With r2SCAN shifted to the HSE06 gap, we obtain for Ca$_2$Hf$_7$O$_{16}$ (R$\bar{3}$, no. 148) a lowest photon energy with direct absorption coefficient α$_{dir}$ ≥ 1 μm⁻¹ of 6.20 eV, a calculated E$_{onset}$ − E$_g$ of 0.23 eV, a lowest photon energy with direct absorption coefficient α$_{dir}$ ≥ 10 μm⁻¹ of 6.57 eV, an α$_{dir}$(589 nm) of 0.00 per μm and an ideal solar cell efficiency for a 0.5 μm thick absorber with direct absorption only of 0.0 %.
With r2SCAN+rVV10 shifted to the HSE06 gap, we obtain for C$_3$H$_6$MnN$_4$O$_4$ (Pca2$_1$, no. 29) a lowest photon energy with direct absorption coefficient α$_{dir}$ ≥ 1 μm⁻¹ of 4.93 eV, a calculated E$_{onset}$ − E$_g$ of 0.17 eV, a lowest photon energy with direct absorption coefficient α$_{dir}$ ≥ 10 μm⁻¹ of 6.33 eV, an α$_{dir}$(589 nm) of 0.00 per μm and an ideal solar cell efficiency for a 0.5 μm thick absorber with direct absorption only of 0.0 %.